Calculated properties

With DFT-r2SCAN, we obtain for Pa3 Si1 in Pm-3n a unit cell volume of 187.9 Å³, a number of atoms in the cell of 8 and a volume per atom of 23.49 Å³.

With r2SCAN0, we obtain for Ca2 K3 O6 Sb1 in C2/m a unit cell volume of 356.9 Å³ and a number of atoms in the cell of 24.

Calculations on Co1 Ge6 La1 in P4/mmm with r2SCAN+rVV10 yield a unit cell volume of 152.2 Å³ and a number of formula units Z of 1.

With DFT-HSE06, we obtain for In1 Sn4 Sr1 in C2/m a unit cell volume of 353.0 Å³, a number of formula units Z of 2 and a volume per atom of 29.41 Å³.

With SevenNet-l3i5+D3(BJ) (machine-learned potential), we obtain for C7H3F2N in P2_1/m a unit cell volume of 296.6 Å³ and a number of atoms in the cell of 26.

Calculations on hexagonal La2O3 with MACE-MPA-0 (machine-learned potential) yield a unit cell volume of 82.57 Å³, a number of atoms in the cell of 5 and a volume per atom of 16.51 Å³.

With DFT-r2SCAN, we obtain for TiPtCu2 in I4/mmm a unit cell volume of 217.1 Å³ and a number of atoms in the cell of 16.

Calculations on Al6 Ti1 in C2/m with PET-OMAD-S (machine-learned potential) yield a unit cell volume of 226.0 Å³ and a number of formula units Z of 2.

With DFT-r2SCAN, we obtain for Ge1 K2 Li2 Se4 in Fddd a unit cell volume (Z = 8) of 1926 Å³.

Calculations on Ba1 Ca2 Pt1 Y1 in P4/mmm with DFT-PBEsol yield a unit cell volume of 178.0 Å³, a number of atoms in the cell of 5 and a volume per atom of 35.60 Å³.

With DFT-HSE06, we obtain for Ag2 Cd1 S3 Se1 Si1 in Cm a unit cell volume of 372.6 Å³, a number of formula units Z of 2 and a volume per atom of 23.29 Å³.

Calculations on Au2 Be1 F4 in I-42m with PET-MAD-S 1.6 (machine-learned potential) yield a unit cell volume (14 atoms) of 198.9 Å³ and a volume per atom of 14.20 Å³.